DFT results

At the HSE06 with spin–orbit coupling level, electrons in AgAlSnTe₄ (space group I4̄, No. 82) shows an absolute Seebeck coefficient S(T = 900 K) at doping level N = 1e+18 cm⁻³ of -530 μV/K, an absolute Seebeck coefficient S(T = 900 K) at doping level N = 1e+19 cm⁻³ of -346 μV/K, an absolute Seebeck coefficient S(T = 900 K) at doping level N = 1e+20 cm⁻³ of -177 μV/K and an absolute Seebeck coefficient S(T = 900 K) at doping level N = 1e+21 cm⁻³ of -89 μV/K.